mercury zinc selenide HgZn2Se3 in Cc / r2SCAN+rVV10 and r2SCAN (remark: signs depend on the cell's orientation) / piezoelectric strain coefficient (d31): -1.9 pC/N / piezoelectric strain coefficient (d32): -1.0 pC/N / piezoelectric strain coefficient (d33): 3.5 pC/N / piezoelectric strain coefficient (d35): 0.9 pC/N
CuZn3InS5 in P1 / DFT-r2SCAN (remark: signs depend on the cell's orientation) / piezoelectric strain coefficient (d11): 2.7 pC/N / piezoelectric strain coefficient (d12): -1.7 pC/N / piezoelectric strain coefficient (d13): -1.7 pC/N / piezoelectric strain coefficient (d14): 0.0 pC/N / piezoelectric strain coefficient (d15): 0.2 pC/N / piezoelectric strain coefficient (d16): -0.1 pC/N
LaYCu2O2Se2 in P4mm / DFT-r2SCAN (remark: signs depend on the cell's orientation) / piezoelectric strain coefficient (d15): -33.7 pC/N / piezoelectric strain coefficient (d31): -2.0 pC/N / piezoelectric strain coefficient (d33): 2.5 pC/N
NaAlP2S6 in Fdd2 / DFT-r2SCAN (remark: signs depend on the cell's orientation) / piezoelectric strain coefficient (d15): -8.1 pC/N / piezoelectric strain coefficient (d24): 3.5 pC/N / piezoelectric strain coefficient (d31): -6.4 pC/N / piezoelectric strain coefficient (d32): 3.3 pC/N / piezoelectric strain coefficient (d33): 1.4 pC/N
indium gallium nitride InGa3N4 in Cm / DFT-r2SCAN (remark: signs depend on the cell's orientation) / piezoelectric strain coefficient (d11): 0.8 pC/N / piezoelectric strain coefficient (d12): -0.8 pC/N / piezoelectric strain coefficient (d13): -0.4 pC/N / piezoelectric strain coefficient (d15): 5.9 pC/N / piezoelectric strain coefficient (d24): -5.3 pC/N / piezoelectric strain coefficient (d26): -2.1 pC/N
nickel rhodium tantalum oxide NiRhTaO6 in P4_2nm / r2SCAN+U and HSE06 (remark: signs depend on the cell's orientation) / piezoelectric strain coefficient (d15): 0.7 pC/N / piezoelectric strain coefficient (d31): 5.0 pC/N / piezoelectric strain coefficient (d33): -5.7 pC/N
calcium yttrium aluminum oxide CaYAlO4 in I4mm / DFT-r2SCAN (remark: signs depend on the cell's orientation) / piezoelectric strain coefficient (d15): 1.9 pC/N / piezoelectric strain coefficient (d31): 2.2 pC/N / piezoelectric strain coefficient (d33): -5.0 pC/N
Mn3TeO8 in P1 / r2SCAN+U and HSE06 (remark: signs depend on the cell's orientation) / piezoelectric strain coefficient (d21): -0.5 pC/N / piezoelectric strain coefficient (d22): -0.1 pC/N / piezoelectric strain coefficient (d23): 0.2 pC/N / piezoelectric strain coefficient (d24): -4.3 pC/N / piezoelectric strain coefficient (d25): -5.2 pC/N / piezoelectric strain coefficient (d26): 0.8 pC/N
CsDySiS4 in P2_12_12_1 / r2SCAN+rVV10 and r2SCAN (remark: signs depend on the cell's orientation) / piezoelectric strain coefficient (d14): 0.1 pC/N / piezoelectric strain coefficient (d25): 2.8 pC/N / piezoelectric strain coefficient (d36): -2.1 pC/N
Co3VSe2S2 in Cmm2 / r2SCAN and HSE06 (remark: signs depend on the cell's orientation) / piezoelectric strain coefficient (d15): 2.1 pC/N / piezoelectric strain coefficient (d24): 2.5 pC/N / piezoelectric strain coefficient (d31): 1.2 pC/N / piezoelectric strain coefficient (d32): -0.1 pC/N / piezoelectric strain coefficient (d33): -0.3 pC/N
Na4FeO3 in Cc / r2SCAN+U and HSE06 (remark: signs depend on the cell's orientation) / piezoelectric strain coefficient (d31): -0.6 pC/N / piezoelectric strain coefficient (d32): 0.7 pC/N / piezoelectric strain coefficient (d33): 2.4 pC/N / piezoelectric strain coefficient (d35): -5.4 pC/N
barium arsenide BaAs2 in Pc / r2SCAN+rVV10 and r2SCAN (remark: signs depend on the cell's orientation) / piezoelectric strain coefficient (d11): 0.3 pC/N / piezoelectric strain coefficient (d12): -0.7 pC/N / piezoelectric strain coefficient (d13): -0.3 pC/N / piezoelectric strain coefficient (d15): -5.7 pC/N / piezoelectric strain coefficient (d24): 2.5 pC/N / piezoelectric strain coefficient (d26): -5.0 pC/N
MgNiP2O7 in C2 / PBEsol+U (remark: signs depend on the cell's orientation) / piezoelectric strain coefficient (d34): 2.8 pC/N / piezoelectric strain coefficient (d36): 4.2 pC/N
strontium chromium titanium oxide Sr3Cr2TiO9 in C2 / r2SCAN+U and PBEsol+U (remark: signs depend on the cell's orientation) / piezoelectric strain coefficient (d34): 1.3 pC/N / piezoelectric strain coefficient (d36): 0.4 pC/N
Ge7Si25 in P1 / DFT-r2SCAN (remark: signs depend on the cell's orientation) / piezoelectric strain coefficient (d31): 0.0 pC/N / piezoelectric strain coefficient (d32): 0.0 pC/N / piezoelectric strain coefficient (d33): 0.0 pC/N / piezoelectric strain coefficient (d34): 0.0 pC/N / piezoelectric strain coefficient (d35): 0.1 pC/N / piezoelectric strain coefficient (d36): 0.0 pC/N
SiS in Cmc21 / r2SCAN+rVV10 and r2SCAN (remark: signs depend on the cell's orientation) / piezoelectric strain coefficient (d15): -1.6 pC/N / piezoelectric strain coefficient (d24): 1.1 pC/N / piezoelectric strain coefficient (d31): 0.4 pC/N / piezoelectric strain coefficient (d32): -3.5 pC/N / piezoelectric strain coefficient (d33): -3.5 pC/N
Mg3Fe3(PO4)4 in P1 / r2SCAN+U and HSE06 (remark: signs depend on the cell's orientation) / piezoelectric strain coefficient (d21): 0.0 pC/N / piezoelectric strain coefficient (d22): 0.0 pC/N / piezoelectric strain coefficient (d23): 0.0 pC/N / piezoelectric strain coefficient (d24): 1.4 pC/N / piezoelectric strain coefficient (d25): 0.4 pC/N / piezoelectric strain coefficient (d26): -0.6 pC/N
Li2Ga2GeS6 in Fdd2 / DFT-r2SCAN (remark: signs depend on the cell's orientation) / piezoelectric strain coefficient (d15): 4.9 pC/N / piezoelectric strain coefficient (d24): -20.2 pC/N / piezoelectric strain coefficient (d31): 1.2 pC/N / piezoelectric strain coefficient (d32): -1.8 pC/N / piezoelectric strain coefficient (d33): 1.3 pC/N
stillwellite-type PrGeBO5 in P3_1 / DFT-r2SCAN (remark: signs depend on the cell's orientation) / piezoelectric strain coefficient (d11): 2.1 pC/N / piezoelectric strain coefficient (d14): 2.1 pC/N / piezoelectric strain coefficient (d15): -0.3 pC/N / piezoelectric strain coefficient (d22): 0.2 pC/N / piezoelectric strain coefficient (d31): 0.6 pC/N / piezoelectric strain coefficient (d33): -0.6 pC/N
NiMn2SnO6 in P1 / r2SCAN+U and HSE06 (remark: signs depend on the cell's orientation) / piezoelectric strain coefficient (d31): -2.3 pC/N / piezoelectric strain coefficient (d32): 0.7 pC/N / piezoelectric strain coefficient (d33): 1.0 pC/N / piezoelectric strain coefficient (d34): 2.7 pC/N / piezoelectric strain coefficient (d35): 0.0 pC/N / piezoelectric strain coefficient (d36): -0.8 pC/N
Hf2ON2 in P1 / DFT-r2SCAN (remark: signs depend on the cell's orientation) / piezoelectric strain coefficient (d11): 1.0 pC/N / piezoelectric strain coefficient (d12): -0.6 pC/N / piezoelectric strain coefficient (d13): -0.2 pC/N / piezoelectric strain coefficient (d14): 0.2 pC/N / piezoelectric strain coefficient (d15): 0.1 pC/N / piezoelectric strain coefficient (d16): 0.7 pC/N
chromium nitride CrN2 in P-6m2 / DFT-r2SCAN (remark: signs depend on the cell's orientation) / piezoelectric strain coefficient (d22): -3.4 pC/N
cesium selenide Cs2Se3 in Cmc2_1 / r2SCAN+rVV10 and r2SCAN (remark: signs depend on the cell's orientation) / piezoelectric strain coefficient (d15): 4.9 pC/N / piezoelectric strain coefficient (d24): -4.8 pC/N / piezoelectric strain coefficient (d31): 12.0 pC/N / piezoelectric strain coefficient (d32): -6.1 pC/N / piezoelectric strain coefficient (d33): 1.0 pC/N
indium gallium nitride In3GaN4 in Cm / DFT-r2SCAN (remark: signs depend on the cell's orientation) / piezoelectric strain coefficient (d11): 2.3 pC/N / piezoelectric strain coefficient (d12): -3.6 pC/N / piezoelectric strain coefficient (d13): 1.0 pC/N / piezoelectric strain coefficient (d15): 8.0 pC/N / piezoelectric strain coefficient (d24): 0.2 pC/N / piezoelectric strain coefficient (d26): -7.7 pC/N